Calculated properties

Cs2PbCl2Br2 (space group I4/mmm), (100) surface, 14.0 Å film | DFT-LDA (remark: doubtful: it includes the strain energy of another functional's geometry) | surface formation energy: 0.16 J/m^2
L21 Ni2ZrGa, (110) surface, top layer Ni2ZrGa, then Ni2ZrGa | r2SCAN meta-GGA | surface formation energy: 1.66 J/m^2
NiPS3 (space group C2/m), (11-2) surface, top layer S, then S, Ni, P and S | r²SCAN+rVV10 | surface formation energy: 0.49 J/m^2
V2Se3 (space group P21/m), (010) surface, thickness t = 9.8 Å | GGA-PBEsol | surface formation energy: 0.91 J/m^2